{"formula": "Pd8Au2P", "sg": "Immm", "xc": "r2SCAN meta-GGA", "bare conduction-electron plasma energy E_p [eV]": 3.99, "minimum Drude plasma frequency over polarization directions [eV]": 3.31, "energy of the lowest-lying plasmon [eV]": 22.70, "−Re(ε)/Im(ε) at a wavelength of 633 nm": 0.48, "solar-weighted absorptance of an optically thick sample [%]": 36, "visible transmittance T_vis at a film thickness of 10 nm [%]": 26}
{"formula": "SiO2", "sg": "Cmcm", "xc": "r²SCAN shifted to the HSE06 gap", "lowest photon energy with direct absorption coefficient α_dir ≥ 1 μm⁻¹ [eV]": 9.09, "calculated E_onset − E_g [eV]": 1.91, "lowest photon energy with direct absorption coefficient α_dir ≥ 10 μm⁻¹ [eV]": 9.50, "direct-transition absorption coefficient α(589 nm) [per μm]": 0.00, "theoretical maximum power conversion efficiency of a 0.5 μm thick solar cell from direct absorption [%]": 0.0}
{"formula": "rhombohedral CdCl2(0001)/rhombohedral YOF(0001) junction", "xc": "r²SCAN+rVV10", "work of separation W_sep [J m⁻²]": 0.328, "shortest interfacial contact distance [Å]": 3.19, "interface dipole potential [eV]": -0.456}
{"formula": "NbW4Si3C8", "sg": "P3m1", "xc": "PET-MAD-S 1.6 (machine-learned potential)", "bulk modulus K [GPa]": 224}
{"formula": "SrLaAg2Sb2", "sg": "No. 164", "xc": "GGA-PBEsol", "ν (Hill average)": 0.271, "speed of sound (longitudinal, polycrystalline) [km s⁻¹]": 3.712, "shear sound speed (polycrystalline) [km s⁻¹]": 2.082, "Debye characteristic temperature from elastic data [K]": 230.7}
{"formula": "Ti2IrAu", "sg": "No. 123", "xc": "r2SCAN meta-GGA", "electric field gradient V_zz at Ti [×10²¹ V/m²]": 1.68, "asymmetry parameter η of the Ti EFG tensor": 0.00, "absolute value of the nuclear quadrupole coupling constant of titanium [MHz]": 10.0, "highest NQR transition frequency for Ti [MHz]": 2.15}
{"formula": "Ca2AgCoF8", "sg": "No. 65", "xc": "HSE06 hybrid DFT", "calculated bandgap E_g for a single spin orientation [eV]": 5.60}
{"formula": "La3Ga4AmO12", "sg": "No. 6", "xc": "HSE06 hybrid DFT", "calculated band-gap energy [eV]": 3.32}
{"formula": "rhombohedral Ba2NF(10-14)/monoclinic Ga2Se3(010) junction", "xc": "r²SCAN+rVV10", "work of separation W_sep [J m⁻²]": 1.07, "shortest interfacial contact distance [Å]": 1.81, "interface dipole potential [eV]": -2.59}
{"formula": "Co3Ge", "sg": "No. 225", "xc": "r2SCAN meta-GGA", "G [GPa]": 81.6, "tensile modulus [GPa]": 215, "ν": 0.32, "volumetric mass density [g/cc]": 9.18, "K [GPa]": 199, "Ranganathan–Ostoja-Starzewski anisotropy index": 1.2}
{"formula": "Ca2Rh4Sn3Ge", "sg": "P-4m2", "xc": "r2SCAN meta-GGA", "Im ε_inter at ħω = 0.5 eV": 96, "Im ε_inter at ħω = 0.75 eV": 47, "Im ε_inter at ħω = 1 eV": 39, "Im ε_inter at ħω = 1.25 eV": 27, "Im ε_inter at ħω = 1.5 eV": 23, "Im ε_inter at ħω = 2 eV": 11}
{"formula": "BaTiN2", "sg": "No. 122", "xc": "GGA-PBEsol", "bulk modulus K [GPa]": 102}